First-principles data

- Li2 S2 in Pnnm, orthorhombic: r2SCAN computed band gap 1.99 eV
- Nb4CoBe in P4/mbm: r2SCAN computed band gap 0.00 eV